First-principles data

At the r2SCAN+D3(BJ)-ATM level, thortveitite (Sc2Si2O7) (space group C2/m) (-1.5% biaxial strain in the (100) plane) shows a lowest zone-center optical phonon frequency (negative if imaginary) of 136.5 1/cm, an average ε_∞ of 3.347 and a directionally averaged long-wavelength refractive index of 1.829. Experimentally, unstrained Sc2Si2O7 (C2/m) has a refractive index of 1.785 (at 589 nm, middle principal value).
According to GGA-PBEsol, Pb3ZnSe3Te (space group R3m, rhombohedral) (remark: doubtful: this method may have relaxed the cell to another structure than the given one) has a lowest zone-center optical phonon frequency (negative if imaginary) of 32.77 1/cm.
At the PET-OMat-S+D3(BJ) (machine-learned potential) level, indium vanadate (space group F-43m, cubic) shows a lowest zone-center optical phonon frequency (negative if imaginary) of -55.18 1/cm.
According to r²SCAN, YGa2AlAs4 (space group I-42m, tetragonal) has a lowest zone-center optical phonon frequency (negative if imaginary) of 64.66 1/cm.
According to GGA-PBEsol, FrLi3S2 (space group P-3m1, trigonal) has a lowest zone-center optical phonon frequency (negative if imaginary) of -65.03 1/cm, an average ε_∞ of 3.105, a directionally averaged long-wavelength refractive index of 1.762 and a n_e − n_o of -0.066.
At the GGA-PBEsol level, ordered Ba0.25Sr0.75O (space group Pm-3m, cubic) (at 6 GPa) shows a lowest zone-center optical phonon frequency (negative if imaginary) of 67.76 1/cm, a lattice thermal conductivity at room temperature, averaged over x, y and z of 6.473 W/mK and a κ_l,avg (300 K, no isotope scattering) of 6.489 W/mK.
According to r²SCAN, ZrMnCoGe (space group F-43m, cubic) (+1.5% biaxial strain in the (001) plane) has a lowest zone-center optical phonon frequency (negative if imaginary) of 184.4 1/cm.
According to PET-OMat-S (machine-learned potential), ε-iron (+1.5% shear strain between [0001] and [1-100]) has a lowest zone-center optical phonon frequency (negative if imaginary) of 250.6 1/cm.
According to SevenNet-l3i5 (machine-learned potential), AgRhS2 (space group R3m) has a lowest zone-center optical phonon frequency (negative if imaginary) of -29.88 1/cm.
At the SevenNet-0 (machine-learned potential) level, ZrNH (space group F-43m, cubic) shows a lowest zone-center optical phonon frequency (negative if imaginary) of 281.8 1/cm.
At the DFT-LDA level, antiperovskite Sr3SnO shows a lowest zone-center optical phonon frequency (negative if imaginary) of 85.24 1/cm.
According to GGA-PBEsol, RbCd4P2As (space group R-3m, rhombohedral) (+1.5% biaxial strain in the (0001) plane) has a lowest zone-center optical phonon frequency (negative if imaginary) of 33.98 1/cm.